{"formula": "Ca2YPt2", "sg": "P4/mbm", "xc": "r2SCAN", "CIELAB lightness L*": 75, "redness (a*)": 4, "b* value": 4, "chroma C*": 6}
{"formula": "Mg₂FeCo₃", "sg": "R3̄m", "xc": "r2SCAN", "CIELAB lightness L*": 85, "redness (a*)": -1, "b* value": 5, "chroma C*": 5}
{"formula": "TiVRuSn", "sg": "F4̄3m", "xc": "r2SCAN", "CIELAB lightness L*": 80, "redness (a*)": -3, "b* value": -2, "chroma C*": 4}
{"formula": "Y₃PdGa₃Si₂", "sg": "P6̄2m", "xc": "r2SCAN", "CIELAB lightness L*": 76, "redness (a*)": 4, "b* value": -3, "chroma C*": 5}
{"formula": "CoB (cobalt monoboride)", "sg": "I4₁/amd", "xc": "r2SCAN", "CIELAB lightness L*": 82, "redness (a*)": -3, "b* value": 11, "chroma C*": 11}
{"formula": "Ba₂AgAu₃", "sg": "Fmmm", "xc": "r2SCAN", "CIELAB lightness L*": 75, "redness (a*)": 0.00, "b* value": 10, "chroma C*": 10}
{"formula": "Ba₂Pd₆InSn", "sg": "C2/m", "xc": "r2SCAN", "CIELAB lightness L*": 78, "redness (a*)": -2, "b* value": -2, "chroma C*": 3}
{"formula": "MnPdAl₂", "sg": "P4/mmm", "xc": "r2SCAN", "CIELAB lightness L*": 69, "redness (a*)": -1, "b* value": -4, "chroma C*": 5}
{"formula": "BaSn₂Bi₃", "sg": "Pmmn", "xc": "r²SCAN+rVV10", "CIELAB lightness L*": 81, "redness (a*)": -1, "b* value": -1, "chroma C*": 1}
{"formula": "Ca₂Ni₃Ga", "sg": "P6₃/mmc", "xc": "r2SCAN", "CIELAB lightness L*": 79, "redness (a*)": 6, "b* value": 4, "chroma C*": 7}
{"formula": "Ti₂CuZn", "sg": "P4/mmm", "xc": "r2SCAN", "CIELAB lightness L*": 75, "redness (a*)": -3, "b* value": -1, "chroma C*": 3}
{"formula": "PrCoSi", "sg": "P4/nmm", "xc": "r2SCAN", "CIELAB lightness L*": 75, "redness (a*)": -4, "b* value": 10, "chroma C*": 11}